Calculated properties

| Formula | Symmetry | Functional | Hull distance [meV per atom] | Fermi-level density of states [per eV per atom] | Unrenormalized Sommerfeld coefficient γ0 [mJ/(mol K²)] | Density [g/cm3] |
|---|---|---|---|---|---|---|
| Ca2FeO4 | I4/mmm | r²SCAN+U | 6 | 0.09 | 1.40 | 4.00 |